DFT results

With DFT (r2SCAN), we obtain for a configurationally random alloy of YNi₀.₂₃₈Pd₀.₇₆₂Al in P6̄2m a ΔE_mix of -0.1 meV/atom, a regular-solution interaction parameter of -0.002 eV per shared site, a ρ_calc of 6.00 g/cm³ and a relative volume of mixing ΔV_mix/V_Vegard of 0.2 %.
Calculations on YGe₂NbO₈ in I4̄m2 with hybrid DFT (HSE06) yield a theoretical max. energy gap near E_F of 4.543 eV and a theoretical ε(lowest unoccupied) − ε(highest occupied) of 4.543 eV.
Calculations on HgSiSe in P21/m with PET-OMat-S (machine-learned potential) (remark: doubtful: it relaxed to a cell whose proportions differ from the given one's by over 8%) yield a compression modulus of 13 GPa.
Calculations on V₆GaSi in Amm2 with DFT (r2SCAN) yield a vanadium 3d density of states at the Fermi energy per eV per vanadium atom of 0.58, a gallium 4s density of states at the Fermi energy per eV per gallium atom of 0.009, a gallium 4p density of states at the Fermi energy per eV per gallium atom of 0.13 and a silicon 3p density of states at the Fermi energy per eV per silicon atom of 0.081.